{"formula": "CaLaMnTaO6", "sg": "Pc, No. 7", "xc": "r2SCAN+U", "total magnetic moment [μB per formula unit]": 0.00}
{"formula": "CsNaAuP", "sg": "Cmcm, No. 63", "xc": "GGA-PBE", "magnetic moment [μB per formula unit]": 0.00}
{"formula": "PbBiO2I", "sg": "P4/nmm", "xc": "HSE", "total spin moment per formula unit [μB]": 0.00}
{"formula": "CsTbCdTe3", "sg": "Cmcm, No. 63", "xc": "HSE06+D3", "remark": "4f moments left out", "total magnetic moment [μB per formula unit]": 0.00}
{"formula": "CdMnO3", "sg": "I4/mcm, No. 140", "xc": "optPBE-vdW", "remark": "not the ground state", "total spin moment [μB/formula unit]": 3.0}
{"formula": "Ni2Ge", "sg": "C2/m, No. 12", "xc": "r²SCAN", "remark": "the magnetic order is undecided", "net magnetic moment [μB per formula unit]": 0.17}
{"formula": "Na2Ni3Cl8", "sg": "R-3m", "xc": "r2SCAN+U", "remark": "the magnetic order is undecided", "total magnetic moment [μB per formula unit]": 0.00}
{"formula": "Y2CuO2I3", "sg": "P4/nmm, No. 129", "xc": "r2SCAN+rVV10", "net magnetic moment per f.u. [Bohr magnetons]": 0.00}
{"formula": "Ti13Se12S14", "sg": "P-3m1, No. 164", "xc": "r2SCAN+rVV10", "magnetic moment per formula unit [μB]": 0.00}
{"formula": "Sr2RhO4", "sg": "I4/mmm, No. 139", "xc": "r²SCAN", "remark": "the magnetic order is undecided", "net magnetic moment [μB per formula unit]": 1.11}
{"formula": "CrFeTe2", "sg": "P-3m1, No. 164", "xc": "DFT-LDA", "remark": "another spin order may be lower", "net magnetic moment [μB per formula unit]": 4.02}
{"formula": "RbLaZnTe3", "sg": "C2/m, No. 12", "xc": "r²SCAN", "total magnetic moment [μB/formula unit]": 0.00}